Computed values

1. CaSn(PO4)2 (C2/m), electrons: r2SCAN + spin-orbit coupling Seebeck coefficient at 300 K and a carrier concentration of 1e+18 cm⁻³ -446 μV/K, Seebeck coefficient at 300 K and a carrier concentration of 1e+19 cm⁻³ -252 μV/K, Seebeck coefficient at 300 K and a carrier concentration of 1e+20 cm⁻³ -93 μV/K, Seebeck coefficient at 300 K and a carrier concentration of 1e+21 cm⁻³ -27 μV/K